r²SCAN run on CsW2O6 in Fd-3m finished: volume of the conventional unit cell = 1103 Å³, number of atoms in the cell = 72
PET-OMat-S (machine-learned potential) run on HfCoNi2Si4 in Pm finished: volume of the conventional unit cell = 105.8 Å³, number of formula units Z = 1
HSE06 run on Zr3NiO in Cmcm finished: conventional cell volume = 318.2 Å³, number of atoms in the cell = 20
r²SCAN run on hafnium germanate in Cmmm finished: volume of the conventional unit cell = 130.8 Å³, number of atoms in the cell = 12, volume per atom = 10.90 Å³
MACE-MPA-0 (machine-learned potential) run on Ru5Ag3 in Amm2 finished: volume of the unit cell (16 atoms) = 245.4 Å³
r2SCAN+U run on Cu8Cd2Fe4Sc2Sb2O21 in P1 finished: unit cell volume = 478.1 Å³, number of atoms in the cell = 39
r²SCAN run on Fe4Pt5 in I4/mmm finished: unit-cell volume = 255.8 Å³, number of atoms in the cell = 18
r2SCAN+U run on perovskite erbium manganite finished: cell volume V (Z = 4) = 222.4 Å³, volume per atom = 11.12 Å³
r²SCAN run on VW3Cr2 in P4/mmm finished: cell volume = 83.46 Å³, number of formula units Z = 1
r²SCAN run on TiB4 in Immm finished: conventional cell volume (Z = 2) = 85.80 Å³
GGA-PBEsol run on TaTiGe in I4/mmm finished: cell volume V = 190.2 Å³, number of formula units Z = 4
OFR2 run on V4GaC2P in P-6m2 finished: volume of the unit cell = 90.78 Å³, number of atoms in the cell = 8, volume per atom = 11.35 Å³
GGA-PBEsol run on Cu4AgSn in C2/m finished: volume of the conventional unit cell = 167.5 Å³, number of atoms in the cell = 12
GGA-PBEsol run on TaNbCN in Pmm2 finished: cell volume (4 atoms) = 43.79 Å³, volume per atom = 10.95 Å³
r²SCAN run on GaAlGeO5 in P21/c finished: volume of the unit cell (Z = 4) = 291.2 Å³
TPSS run on BaTlO3 in Pm-3m finished: volume of the conventional unit cell (Z = 1) = 80.65 Å³